Crystal & Space group & Method & Result \\
\hline
Sc4V2In3N3 & C2/c, No. 15 & r2SCAN & electron occupation of the 5p subshell per indium atom 2.3; indium 5p band centre (filled states only, Fermi level at zero) -2.71 eV; electron occupation of the 2p subshell per nitrogen atom 4.2; nitrogen 2p band centre (filled states only, Fermi level at zero) -4.64 eV \\
RbCaGeBr5 & C2/c, No. 15 & r2SCAN+rVV10 & electron occupation of the 4p subshell per rubidium atom 6.0; rubidium 4p band centre (filled states only, valence band top at zero) -9.72 eV; electron occupation of the 4s subshell per germanium atom 1.9; germanium 4s band centre (filled states only, valence band top at zero) -6.00 eV; electron occupation of the 4p subshell per germanium atom 1.6; electron occupation of the 4p subshell per bromine atom 5.6 \\
Y6CoS4 & Cmcm, No. 63 & r2SCAN & electron occupation of the 4d subshell per yttrium atom 2.1; yttrium 4d band centre (filled states only, Fermi level at zero) -2.89 eV; electron occupation of the 3d subshell per cobalt atom 7.7; cobalt 3d band centre (filled states only, Fermi level at zero) -2.07 eV; electron occupation of the 3p subshell per sulfur atom 4.6; sulfur 3p band centre (filled states only, Fermi level at zero) -5.35 eV \\
Ti2RhAu & P4/mmm & r2SCAN & electron occupation of the 3d subshell per titanium atom 2.9; titanium 3d band centre (filled states only, Fermi level at zero) -1.87 eV; electron occupation of the 4d subshell per rhodium atom 8.4; rhodium 4d band centre (filled states only, Fermi level at zero) -2.81 eV; electron occupation of the 5d subshell per gold atom 9.5; gold 5d band centre (filled states only, Fermi level at zero) -5.78 eV \\
CsLiBeCl4 & P2_1/m, No. 11 & r2SCAN+rVV10 & electron occupation of the 5p subshell per cesium atom 6.0; cesium 5p band centre (filled states only, valence band top at zero) -6.32 eV; electron occupation of the 3p subshell per chlorine atom 5.5; chlorine 3p band centre (filled states only, valence band top at zero) -1.76 eV \\
Pd8Ge2Sb & C2/m & r2SCAN & electron occupation of the 4d subshell per palladium atom 9.3; palladium 4d band centre (filled states only, Fermi level at zero) -3.03 eV; electron occupation of the 4s subshell per germanium atom 1.4; germanium 4s band centre (filled states only, Fermi level at zero) -9.53 eV; electron occupation of the 4p subshell per germanium atom 2.7; germanium 4p band centre (filled states only, Fermi level at zero) -4.39 eV \\
WFe2Pt & P4/mmm & r2SCAN & electron occupation of the 5d subshell per tungsten atom 5.1; tungsten 5d band centre (filled states only, Fermi level at zero) -3.13 eV; electron occupation of the 3d subshell per iron atom 6.7; iron 3d band centre (filled states only, Fermi level at zero) -2.81 eV; electron occupation of the 5d subshell per platinum atom 8.8; platinum 5d band centre (filled states only, Fermi level at zero) -4.66 eV \\
Ga5O7(OH) & P6_3mc, No. 186 & r2SCAN & electron occupation of the 1s subshell per hydrogen atom 0.3; hydrogen 1s band centre (filled states only, valence band top at zero) -6.81 eV \\
CaLa4P5 & Immm, No. 71 & r2SCAN+rVV10 & electron occupation of the 5d subshell per lanthanum atom 2.0; electron occupation of the 4f subshell per lanthanum atom 0.2; lanthanum 4f band centre (filled states only, Fermi level at zero) -0.76 eV; electron occupation of the 3p subshell per phosphorus atom 4.0; phosphorus 3p band centre (filled states only, Fermi level at zero) -1.07 eV \\
lead selenite & P2_1/c, No. 14 & r2SCAN & electron occupation of the 2p subshell per oxygen atom 4.9; oxygen 2p band centre (filled states only, valence band top at zero) -2.71 eV \\
Ag2Co2GeO6 & C2/m, No. 12 & r2SCAN+U & electron occupation of the 4p subshell per germanium atom 0.9; germanium 4p band centre (filled states only, valence band top at zero) -5.47 eV; electron occupation of the 2p subshell per oxygen atom 5.0; oxygen 2p band centre (filled states only, valence band top at zero) -3.70 eV \\
PdPtZn6 & P4/mmm, No. 123 & r2SCAN & electron occupation of the 4d subshell per palladium atom 9.6; palladium 4d band centre (filled states only, Fermi level at zero) -3.57 eV; electron occupation of the 5d subshell per platinum atom 9.4; platinum 5d band centre (filled states only, Fermi level at zero) -3.73 eV; electron occupation of the 3d subshell per zinc atom 10; zinc 3d band centre (filled states only, Fermi level at zero) -7.83 eV \\
CsK2Mg3H9 & R-3m, No. 166 & r2SCAN & electron occupation of the 5p subshell per cesium atom 6.0; cesium 5p band centre (filled states only, valence band top at zero) -7.44 eV; electron occupation of the 3p subshell per potassium atom 6.0; potassium 3p band centre (filled states only, valence band top at zero) -13.21 eV; electron occupation of the 1s subshell per hydrogen atom 1.6; hydrogen 1s band centre (filled states only, valence band top at zero) -1.66 eV \\
Zr6AgAu & Pm-3, No. 200 & r2SCAN & electron occupation of the 4d subshell per zirconium atom 3.1; zirconium 4d band centre (filled states only, Fermi level at zero) -1.22 eV; electron occupation of the 4d subshell per silver atom 9.6; silver 4d band centre (filled states only, Fermi level at zero) -5.13 eV; electron occupation of the 5d subshell per gold atom 9.4; gold 5d band centre (filled states only, Fermi level at zero) -5.04 eV \\
YVO3 & Imma, No. 74 & r2SCAN+U & electron occupation of the 4d subshell per yttrium atom 1.2; yttrium 4d band centre (filled states only, valence band top at zero) -4.77 eV; electron occupation of the 3d subshell per vanadium atom 3.1; vanadium 3d band centre (filled states only, valence band top at zero) -2.47 eV; electron occupation of the 2p subshell per oxygen atom 5.0; oxygen 2p band centre (filled states only, valence band top at zero) -4.32 eV \\
HfRuGa & P-62m & r2SCAN & electron occupation of the 5d subshell per hafnium atom 2.9; hafnium 5d band centre (filled states only, Fermi level at zero) -2.48 eV; electron occupation of the 4d subshell per ruthenium atom 7.4; ruthenium 4d band centre (filled states only, Fermi level at zero) -2.30 eV; electron occupation of the 4s subshell per gallium atom 1.1; gallium 4s band centre (filled states only, Fermi level at zero) -6.96 eV \\